Simulation summary

## Sn2Na6S7 (#15)
r²SCAN results
C46: -4.3 GPa

## Ti2BiSb3 (Fmm2)
HSE results
remark: doubtful: it includes the strain energy of another functional's geometry
enthalpy of formation: -0.39 eV per atom

## L21 InAg2Gd, (110)-oriented surface, InAg2Gd-terminated, with InAg2Gd beneath
r²SCAN results
Δz of surface Gd (positive away from the slab center): 0.01 Å
Δz of surface Ag (positive away from the slab center): 0.09 Å
Δz of surface In (positive away from the slab center): -0.09 Å

## ordered Sn0.5Ge0.5Te (#160), (0001)-oriented surface
r²SCAN results
specific surface energy: 0.04 J/m2

## Mo7Ti (#65), -1% equibiaxial strain in (100)
SevenNet-l3i5 (machine-learned potential) results
strain-induced change in total energy: 2.810 meV per atom
average in-plane stress (σxx + σyy)/2 (tensile > 0): -2.802 GPa

## Ni9Co2Fe (#123), external pressure of 8 GPa
SevenNet-0 (machine-learned potential) results
average volume per atom: 10.5 Å³ per atom

## AgCu2Pt3 (#164)
r²SCAN results
remark: metallic, and in good metals electrons carry most of the heat
Pugh's ratio B/G: 2.85
compressional wave velocity: 4.35 km/s
S-wave velocity VS: 2.13 km/s
Debye velocity: 2.39 km/s
T_Debye: 292 K
minimum lattice thermal conductivity κ_min: 0.81 W/(m·K)

## Zr3MnIr2 (Cmmm)
r²SCAN results
avg. Bader vol. (Zr): 13.8 Å³
avg. Bader vol. (Mn): 17.4 Å³
avg. Bader vol. (Ir): 24.5 Å³

## Sc4CNS2 (P-3m1)
r²SCAN results
first-neighbor distance r(Sc–N): 2.30 Å
first-neighbor distance r(Sc–C): 2.31 Å
first-neighbor distance r(Sc–S): 2.60 Å

## Sc2Pt2Ga3Ge (Cm)
r²SCAN results
scandium 3d occupation number per atom: 1.8
EF-referenced center of mass of the occupied Sc 3d partial DOS: -2.38 eV
platinum 5d occupation number per atom: 8.9
EF-referenced center of mass of the occupied Pt 5d partial DOS: -4.25 eV
gallium 4s occupation number per atom: 1.1
EF-referenced center of mass of the occupied Ga 4s partial DOS: -7.36 eV

## Zr2B (#166)
r²SCAN results
electron–phonon coupling constant λ: 0.53
percentage of the electron-phonon coupling constant λ from the three lowest branches: 53 %
superconducting transition temperature: 1.6 K
Tc (anisotropic): 1.8 K
critical temperature Tc estimated with McMillan's equation: 1.8 K
superconducting transition temperature from the Allen–Dynes formula: 1.8 K

## Al2NaKSi2 (#99)
SevenNet-0 (machine-learned potential) results
lowest zone-center optical phonon frequency (negative if imaginary): 90.12 1/cm